Simulation summary

PBEsol predicts that cubic V4SiTe8 in F-43m has a cell volume of 1239 Å³ and a number of atoms in the cell of 52.